Simulation summary

With r²SCAN, we obtain for Er5GeS4 (001) [I4/m] an adsorption energy of whole NH3 in r2SCAN of -0.97 eV.